First-principles data

formula & space group & system & method & remark & result \\
\hline
Ca3Pt7Ga2 & R-3m & - & r2SCAN & - & interband ε$_2$ at 3 eV 9.8; interband ε$_2$ at 5 eV 5.1 \\
zircon-type ScAsO$_4$ & I4$_1$/amd, #141 & N on the O site & r2SCAN with HSE06 band edges & further charges may be stable & zero-phonon line (ZPL) for electron capture at q = 0 3.33 eV; relaxation energy for electron capture in charge state 0 1.03 eV; mean energy of the phonons coupled to electron capture by a center of charge 0 65 meV; lower bound on the electron–phonon coupling strength (Huang–Rhys S) for electron capture at defect charge 0 15.9; emission maximum assuming radiative electron capture by a center of charge 0 2.30 eV \\